Simulation summary

Q: What does r²SCAN give for orthorhombic WMo3Si8 [C222, No. 21]?
A: The unit cell volume is 320.2 Å³, the number of formula units Z is 2 and the volume per atom is 13.34 Å³.

Q: What does r²SCAN give for tetragonal MnNi7Sb2As2 [I4/mmm, No. 139]?
A: The unit-cell volume (Z = 2) is 363.6 Å³.

Q: What does HSE06 give for Ta4N3 [I4/mmm]?
A: The unit-cell volume is 163.2 Å³ and the number of atoms in the cell is 14.

Q: What does SCAN give for cubic cesium tin iodide [Pm-3m, No. 221]?
A: The volume of the unit cell is 241.0 Å³ and the number of formula units Z is 1.

Q: What does HSE06 give for Ba2Cu2O3 [C2/m]?
A: The cell volume (Z = 2) is 298.6 Å³ and the volume per atom is 21.33 Å³.

Q: What does r²SCAN give for AgScSiSe4 [I-4]?
A: The unit-cell volume (14 atoms) is 366.0 Å³.

Q: What does SevenNet-l3i5 (machine-learned potential) give for rhombohedral AuInO2 [R-3m, No. 166]?
A: The unit-cell volume (hexagonal axes) is 185.1 Å³ and the number of atoms in the cell is 12.

Q: What does rVV10 give for SnPt2MoS8 [Cm]?
A: The conventional cell volume is 498.0 Å³, the number of atoms in the cell is 24 and the volume per atom is 20.75 Å³.

Task: estimate the r²SCAN result for rhombohedral Li3Ta2S4Cl [R-3m, No. 166].
Answer: cell volume (hexagonal axes, 30 atoms) 471.9 Å³

Task: estimate the GGA-PBEsol result for Li2AgAuS2 [C2/m].
Answer: unit cell volume 222.2 Å³ and number of formula units Z 2

Q: What does PET-MAD-S 1.6 (machine-learned potential) give for orthorhombic ordered Cs0.25Na0.25K0.5Cl [Amm2, No. 38]?
A: The cell volume V (16 atoms) is 526.1 Å³ and the volume per atom is 32.88 Å³.

Task: estimate the LDA result for rhombohedral GeBi2Te4 [R-3m, No. 166].
Answer: cell volume V (hexagonal axes) 651.3 Å³, number of formula units Z 3 and volume per atom 31.01 Å³

Q: What does r2SCAN+D3(BJ) give for monoclinic AgNbS3 [P21/m, No. 11]?
A: The cell volume V is 196.3 Å³, the number of formula units Z is 2 and the volume per atom is 19.63 Å³.

Q: What does r2SCAN+rVV10 give for tetragonal BaSc2Ge2 [I4/mmm, No. 139]?
A: The unit-cell volume (10 atoms) is 273.0 Å³ and the volume per atom is 27.30 Å³.

Q: What does HSE06+D3 give for rhombohedral Ge2TeSe [R3m, No. 160]?
A: The cell volume V (hexagonal axes) is 298.1 Å³, the number of formula units Z is 3 and the volume per atom is 24.84 Å³.

Task: estimate the GGA-PBEsol result for tetragonal LiNiBr4 [I-4, No. 82].
Answer: unit cell volume (12 atoms) 343.0 Å³

Q: What does r2SCAN+D4 give for CuGa3Bi2Se2 [P-4m2]?
A: The cell volume (8 atoms) is 211.8 Å³.

Q: What does GGA-PBEsol give for cubic LiIn2Sn [Fm-3m, No. 225]?
A: The volume of the conventional unit cell (16 atoms) is 386.2 Å³ and the volume per atom is 24.14 Å³.

Task: estimate the vdW-DF3-opt2 result for tetragonal Ti2NiPtGe2 [P-4m2, No. 115].
Answer: cell volume 96.98 Å³, number of atoms in the cell 6 and volume per atom 16.16 Å³

Task: estimate the r²SCAN result for SnC7 [P-43m].
Answer: volume of the conventional unit cell (8 atoms) 64.68 Å³

Task: estimate the GGA-PBEsol result for orthorhombic CaGa2 [Imma, No. 74] (remark: doubtful).
Answer: unit cell volume (Z = 4) 246.3 Å³

Task: estimate the HSE06 result for tetragonal ordered In0.5Al0.5BP2 [I-42m, No. 121].
Answer: unit cell volume 266.4 Å³ and number of atoms in the cell 16

Task: estimate the r²SCAN result for alpha-tantalum.
Answer: unit cell volume (2 atoms) 36.29 Å³ and volume per atom 18.14 Å³

Q: What does r²SCAN give for hexagonal Ti9Ga4B12 [P-6m2, No. 187]?
A: The conventional cell volume (25 atoms) is 273.5 Å³.